Calculations on FeS6F2 (P-1) with r²SCAN+rVV10 (remark: has imaginary modes) yield a lowest phonon frequency ω_min (imaginary shown as negative) of -91 cm^-1, a maximum phonon frequency of 543 cm^-1 and a highest longitudinal-optic mode frequency at the Brillouin zone centre of 543 cm^-1. With DFT-r2SCAN, we obtain for CuAgBa2S2F2 (P-4m2) (remark: has imaginary modes) a lowest phonon frequency ω_min (imaginary shown as negative) of -60 cm^-1, a maximum phonon frequency of 361 cm^-1 and a highest longitudinal-optic mode frequency at the Brillouin zone centre of 361 cm^-1.